Calculated properties

| Formula | Symmetry | Functional | Result |
|---|---|---|---|
| BaCu2O4 | Pnma | r2SCAN+rVV10 | cell volume V 429.8 Å³; number of atoms in the cell 28 |
| GaAlAsSb | No. 156 | rVV10 | cell volume V 110.2 Å³; number of formula units Z 1; volume per atom 27.54 Å³ |
| MgGa2TiO6 | R3 | DFT-HSE06 | cell volume V (hexagonal axes) 296.7 Å³; number of formula units Z 3 |
| AgTlGeF6 | P312 | DFT-HSE06 | cell volume V 170.7 Å³; number of atoms in the cell 9 |
| Ca3Ga2Ge | No. 63 | r2SCAN+rVV10 | cell volume V 608.4 Å³; number of formula units Z 4 |
| Ge3As2Se6 | No. 166 | vdW-DF-cx | cell volume V (hexagonal axes, Z = 3) 730.6 Å³; volume per atom 22.14 Å³ |
| HgZnSe2 | R3m | HSE12s | cell volume V (hexagonal axes, 24 atoms) 628.3 Å³; volume per atom 26.18 Å³ |
| Mn2FeZn | No. 123 | DFT-PBEsol | cell volume V 46.33 Å³; number of formula units Z 1 |